Simulation summary

rhombohedral Mg2IrH7 [R-3m, rhombohedral]
functional: r2SCAN
cell volume (hexagonal axes): 303.3 Å³
number of formula units Z: 3
volume per atom: 10.11 Å³

monoclinic Ni4Pb2O9F2 [C2/m, monoclinic]
functional: PBE+U
cell volume (Z = 2): 402.2 Å³
volume per atom: 11.83 Å³

Ag [Fm-3m]
functional: PBE
remark: doubtful
cell volume (4 atoms): 71.22 Å³

rhombohedral Ca2PI [R-3m, rhombohedral]
functional: PET-OMat-S (machine-learned potential)
cell volume (hexagonal axes, Z = 3): 360.5 Å³

cubic YP (yttrium phosphide) [Fm-3m, cubic]
functional: PET-MAD-S 1.6 (machine-learned potential)
cell volume (8 atoms): 184.1 Å³

cubic NaBaZnSb [F-43m, cubic]
functional: r2SCAN
cell volume: 505.5 Å³
number of formula units Z: 4

tetragonal Sc8GaS4 [I4/m, tetragonal]
functional: r2SCAN
cell volume (26 atoms): 522.1 Å³
volume per atom: 20.08 Å³

orthorhombic Al3BP2As2 [Pmm2, orthorhombic]
functional: GFN1-xTB (tight binding)
cell volume (Z = 1): 152.9 Å³

tetragonal W3Ti [P4/mmm, tetragonal]
functional: PET-OMAD-S (machine-learned potential)
cell volume: 62.17 Å³
number of formula units Z: 1

Cu4Au2Al [Cmmm]
functional: r2SCAN
cell volume (Z = 2): 198.5 Å³

wurtzite zinc sulphide
functional: Stillinger-Weber (force field)
cell volume: 78.99 Å³
number of formula units Z: 2

trigonal MgCd2Zn3Se6 [P3m1, trigonal]
functional: PBEsol+D3(BJ)
cell volume (Z = 1): 288.5 Å³

TlSe-type thallium indium diselenide
functional: revTPSS
cell volume (Z = 4): 443.2 Å³

trigonal NaLiB2C2 [P-3m1, trigonal]
functional: r2SCAN
cell volume: 51.00 Å³
number of formula units Z: 1

cubic BaPbTi2O6 [Fm-3m, cubic]
functional: PBEsol
cell volume: 494.3 Å³
number of atoms in the cell: 40

rhombohedral Ca3Sc4O9 [R3, rhombohedral]
functional: PBEsol
cell volume (hexagonal axes, 48 atoms): 610.8 Å³